DFT results

## 3C-SiC in F-43m, N on C's site next to interstitial H
DFT-HSE06 results
μ_spin(q = +2): 0 Bohr magnetons
μ_spin(q = 0): 0 Bohr magnetons

## monoclinic HfO2 in P21/c, no. 14, complex formed by magnesium substituting for hafnium and strontium substituting for hafnium (MgHf–SrHf)
DFT-HSE06 results
remark: the host may rearrange around Mg_Hf–Sr_Hf(-2)
μ_spin(q = -2): 0 Bohr magnetons